Simulation summary

Bi2Nb3Te5 (space group I-43m) (temperature: 600, bands: hse06, carriers: electrons, doping: 19) was studied in AMSET without the carriers' screening of phonons (r2SCAN's bands fitted to HSE06's, with spin-orbit coupling), where its AMSET electron drift mobility at T = 600 K equals 12 cm²/Vs, its second-best-axis μn at 600 K computed with AMSET equals 12 cm²/Vs, its ratio of POP to total scattering rate for electrons in the pristine crystal at T = 600 K equals 92 %, its 1/τ_POP (electrons, pure crystal, 600 K) equals 34.8 per ps, its electron mobility at n = 10¹⁹ cm⁻³ and 600 K (AMSET) equals 8 cm²/Vs and its electrical conductivity at an electron concentration of 10¹⁹ cm⁻³ and 600 K (AMSET) equals 12 S/cm.
monoclinic Mg2GaPN4 (space group No. 7) (temperature: 600, bands: hse06, carriers: electrons, doping: 19) was studied in AMSET without the carriers' screening of phonons (r2SCAN's bands fitted to HSE06's, with spin-orbit coupling), where its AMSET electron drift mobility at T = 600 K equals 54 cm²/Vs, its second-best-axis μn at 600 K computed with AMSET equals 55 cm²/Vs, its ratio of POP to total scattering rate for electrons in the pristine crystal at T = 600 K equals 88 %, its 1/τ_POP (electrons, pure crystal, 600 K) equals 78.8 per ps, its electron mobility at n = 10¹⁹ cm⁻³ and 600 K (AMSET) equals 34 cm²/Vs and its electrical conductivity at an electron concentration of 10¹⁹ cm⁻³ and 600 K (AMSET) equals 55 S/cm.
CsGaS2-mC16 was studied in AMSET without the carriers' screening of phonons (r2SCAN's bands fitted to HSE06's, with spin-orbit coupling), where its AMSET electron drift mobility at T = 600 K equals 6 cm²/Vs, its (S²σ)_max (n-type, T = 600 K, AMSET) equals 5.4 μW/(cm K²), its thermoelectric power from AMSET for 10¹⁹ electrons/cm³ at 600 K equals -425 μV K⁻¹, its maximum figure of merit zT under electron doping at 600 K using an assumed lattice thermal conductivity equals 0.27, its second-best-axis μn at 600 K computed with AMSET equals 5 cm²/Vs and its 1/τ_POP (electrons, pure crystal, 600 K) equals 476.1 per ps.
Within AMSET without the carriers' screening of phonons (r2SCAN's bands fitted to HSE06's, with spin-orbit coupling), K3Se2S (space group P-62m) is found to have an AMSET electron drift mobility at T = 600 K of 8 cm²/Vs, a (S²σ)_max (n-type, T = 600 K, AMSET) of 5.9 μW/(cm K²), a thermoelectric power from AMSET for 10¹⁹ electrons/cm³ at 600 K of -393 μV K⁻¹, a maximum figure of merit zT under electron doping at 600 K using an assumed lattice thermal conductivity of 0.25, a second-best-axis μn at 600 K computed with AMSET of 1 cm²/Vs and a 1/τ_POP (electrons, pure crystal, 600 K) of 526.6 per ps.
LiGaTeS (space group Pna21) (temperature: 600, bands: hse06, carriers: electrons, doping: 19) was studied in AMSET without the carriers' screening of phonons (r2SCAN's bands fitted to HSE06's, with spin-orbit coupling), where its AMSET electron drift mobility at T = 600 K equals 6 cm²/Vs, its second-best-axis μn at 600 K computed with AMSET equals 5 cm²/Vs, its ratio of POP to total scattering rate for electrons in the pristine crystal at T = 600 K equals 86 %, its 1/τ_POP (electrons, pure crystal, 600 K) equals 251.7 per ps, its electron mobility at n = 10¹⁹ cm⁻³ and 600 K (AMSET) equals 5 cm²/Vs and its electrical conductivity at an electron concentration of 10¹⁹ cm⁻³ and 600 K (AMSET) equals 8 S/cm.
orthorhombic BaIn2Te4 (space group No. 66) was studied in AMSET without the carriers' screening of phonons (r2SCAN's bands fitted to HSE06's, with spin-orbit coupling), where its AMSET electron drift mobility at T = 600 K equals 43 cm²/Vs, its (S²σ)_max (n-type, T = 600 K, AMSET) equals 6.0 μW/(cm K²), its thermoelectric power from AMSET for 10¹⁹ electrons/cm³ at 600 K equals -250 μV K⁻¹, its maximum figure of merit zT under electron doping at 600 K using an assumed lattice thermal conductivity equals 0.25, its second-best-axis μn at 600 K computed with AMSET equals 42 cm²/Vs and its 1/τ_POP (electrons, pure crystal, 600 K) equals 128.9 per ps.